DFT results

Formula & Symmetry & Theory & Result \\
\hline
KAgHgS2 & C2/m & HSE06 & unit cell volume 560.8 Å³; number of formula units Z 4 \\
Nb1 S6 Sn2 & #12 & rVV10 & volume of the conventional unit cell 412.5 Å³; number of formula units Z 2; volume per atom 22.91 Å³ \\
Al2 P1 Sb1 & #160 & PBEsol & unit cell volume (hexagonal axes, 12 atoms) 295.5 Å³ \\
Cs1 O2 Sc1 & #166 & r2SCAN & unit cell volume (hexagonal axes) 193.7 Å³; number of atoms in the cell 12 \\
indium nitride (InN) & #216 & PBE & unit-cell volume (8 atoms) 128.9 Å³; volume per atom 16.12 Å³ \\
Al1 Se4 W1 & #12 & PET-OMat-S+D3(BJ) (machine-learned potential) & cell volume (24 atoms) 495.5 Å³ \\
β-cobalt aluminide & - & PBEsol & unit cell volume 22.49 Å³; number of formula units Z 1 \\
Ca1 O10 V4 & #39 & r2SCAN & volume of the unit cell (60 atoms) 771.0 Å³ \\
Y2Hf2O7 & C2/m & PBEsol & cell volume V (Z = 2) 351.1 Å³; volume per atom 15.96 Å³ \\
As3 Mo2 & #12 & PBEsol & conventional cell volume (Z = 4) 337.8 Å³ \\
Hg1 Mg1 Se2 Te2 Zn2 & #1 & MACE-MPA-0 (machine-learned potential) & volume of the conventional unit cell 234.1 Å³; number of atoms in the cell 8 \\
D024 HfPd3 & P63/mmc & HSE06 & conventional cell volume (Z = 4) 252.5 Å³; volume per atom 15.78 Å³ \\